{"formula": "MgRh2Sn", "sg": "Fm-3m", "xc": "r2SCAN", "unit cell volume [Å³]": 248.2, "number of atoms in the cell": 16, "volume per atom [Å³]": 15.51}
{"formula": "lanthanum cobaltite", "sg": "R3̄c", "xc": "r2SCAN+U", "unit cell volume (hexagonal axes, 30 atoms) [Å³]": 347.4}
{"formula": "Hg₄PbS₄Se", "sg": "R3m", "xc": "PBEsol+D3(BJ)", "unit cell volume (hexagonal axes, Z = 3) [Å³]": 819.6, "volume per atom [Å³]": 27.32}
{"formula": "Ga₂In₂Sc₃N₇", "sg": "R3m", "xc": "HSE06", "unit cell volume (hexagonal axes) [Å³]": 467.0, "number of formula units Z": 3, "volume per atom [Å³]": 11.12}
{"formula": "SnIn₂ZnAs₄", "sg": "I4̄2m", "xc": "rev-vdW-DF2", "unit cell volume [Å³]": 437.9, "number of atoms in the cell": 16}
{"formula": "Ni₂NdAs₂", "sg": "I4/mmm", "xc": "r2SCAN", "unit cell volume [Å³]": 166.0, "number of formula units Z": 2, "volume per atom [Å³]": 16.60}
{"formula": "SnPbCa₂O₆", "sg": "I4/m", "xc": "PET-OMat-S (machine-learned potential)", "unit cell volume (20 atoms) [Å³]": 275.6}
{"formula": "ZrCr₂Na₃Se₆", "sg": "C2/m", "xc": "r2SCAN", "unit cell volume (Z = 2) [Å³]": 527.3}